{"compound": "orthorhombic ordered In0.25Al0.75As", "space_group": "I212121, no. 24", "system": "neutral lithium interstitial defect, 32-atom host supercell, chemical potentials taken from the elemental phases", "method": "optB86b-vdW", "remark": "doubtful: it includes the strain energy of another functional's geometry", "energy of formation [eV]": 0.34}
{"compound": "Pr2MgNiO6", "space_group": "P21/c", "system": "neutral O vacancy, O-rich", "method": "r2SCAN", "energy of formation [eV]": 3.24}
{"compound": "Mo3Nb2S7Se3", "system": "neutral niobium-on-selenium antisite defect (site 2 of 3) in a sheet, 30-atom host supercell, chemical potentials taken from the elemental phases", "method": "HSE06", "remark": "doubtful: it includes the strain energy of another functional's geometry", "energy of formation [eV]": 3.14}
{"compound": "triclinic strontium zirconium nitride (Sr4ZrN4)", "space_group": "P-1, no. 2", "system": "neutral nitrogen vacancy, N-rich chemical potentials", "method": "r2SCAN", "energy of formation [eV]": 2.45}
{"compound": "tetragonal Br2I4PtRb2", "space_group": "I4/mmm, no. 139", "system": "neutral interstitial rubidium, 36-atom host supercell, chemical potentials taken from the elemental phases", "method": "r2SCAN", "remark": "doubtful", "energy of formation [eV]": -0.90}
{"compound": "tetragonal intermetallic Ba2Ag4Sn3Bi", "space_group": "P-4m2, no. 115", "system": "neutral silver-on-tin antisite defect (5-fold site), 30-atom host supercell, chemical potentials taken from the elemental phases", "method": "PET-OMAD-S (machine-learned potential)", "energy of formation [eV]": 0.99}
{"compound": "monoclinic ordered TiPtSe3.5Te0.5", "space_group": "Pm, no. 6", "system": "neutral platinum-on-titanium antisite defect (site 2 of 2), 24-atom host supercell, chemical potentials taken from the elemental phases", "method": "r2SCAN", "remark": "doubtful: it includes the strain energy of another functional's geometry", "energy of formation [eV]": 3.03}
{"compound": "orthorhombic Ag3PS4", "space_group": "Pmn21, no. 31", "system": "neutral silver vacancy, Wyckoff position 4b (0.22, 0.3, 0.45), in the Ag-rich limit", "method": "r2SCAN", "energy of formation [eV]": 0.61}